{"formula": "FNa2NbO3", "sg": "I4mm", "xc": "DFT-PBEsol", "remark": "without LO-TO splitting", "top optical phonon [cm-1]": 805}
{"formula": "zinc-blende InP", "sg": "F-43m", "case": "substitutional Ge impurity at the P site (GeP), in the growth that favours it most", "xc": "r2SCAN+rVV10 with HSE06 band edges", "remark": "further charges may be stable", "formation energy with Fermi level at valence band top (charge 0) [eV]": 1.30, "formation energy with Fermi level at valence band top (charge -1) [eV]": 1.54}
{"formula": "La2O2(CN2)", "sg": "P-3m1", "case": "electrons", "xc": "HSE06 with spin–orbit coupling", "Seebeck coefficient at 600 K (doping 1e+18 per cm³) [μV/K]": -717, "Seebeck coefficient at 600 K (doping 1e+19 per cm³) [μV/K]": -519, "Seebeck coefficient at 600 K (doping 1e+20 per cm³) [μV/K]": -322, "Seebeck coefficient at 600 K (doping 1e+21 per cm³) [μV/K]": -136}
{"formula": "IrNi2", "sg": "C2/m", "xc": "DFT (r2SCAN)", "mean Bader charge (Ni) [e]": 0.18, "mean Bader charge (Ir) [e]": -0.36}
{"formula": "MgPbSSe", "sg": "P-6m2", "xc": "r2SCAN+rVV10", "lowest optical phonon at the zone centre (negative if imaginary) [cm⁻¹]": 36.42}
{"formula": "I8In2Ru", "sg": "C2/m", "xc": "r2SCAN+rVV10", "quadrupole coupling size (Ru) [MHz]": 29.2, "highest NQR line (Ru) [MHz]": 8.29}
{"formula": "BaCu2O2", "sg": "I41/amd", "xc": "DFT (r2SCAN)", "strongest infrared line [cm-1]": 612, "strongest infrared line's intensity [km/mol]": 559, "total infrared intensity [km/mol]": 1748, "highest polar longitudinal frequency [cm-1]": 638}
{"formula": "AuAl", "sg": "P-31m", "case": "Tl substituting for Al, 1 in 18", "xc": "OFR2", "remark": "doubtful: it includes the strain energy of another functional's geometry", "substitution energy [eV]": 1.57}
{"formula": "double perovskite Ba2DyNbO6", "case": "n-type conduction", "xc": "r2SCAN with spin–orbit coupling", "highest power factor over relaxation time (300 K) [×10¹⁰ W/(m K² s)]": 36, "highest power factor over relaxation time (600 K) [×10¹⁰ W/(m K² s)]": 72, "highest power factor over relaxation time (900 K) [×10¹⁰ W/(m K² s)]": 100}
{"formula": "LaTe2Y", "sg": "R3m", "xc": "hybrid DFT (HSE06)", "computed band gap [eV]": 0.00}
{"formula": "O2RbSc", "sg": "P4/nmm", "xc": "DFT-PBEsol", "bulk modulus [GPa]": 64}
{"formula": "Bi4Te3Se3", "sg": "R3m", "xc": "HSE06 with spin–orbit coupling", "undoped conductivity over relaxation time (a, 300 K) [×10¹⁸ per Ω m s]": 0.10, "undoped conductivity over relaxation time (a, 600 K) [×10¹⁸ per Ω m s]": 1.1, "undoped conductivity over relaxation time (a, 900 K) [×10¹⁸ per Ω m s]": 3.0}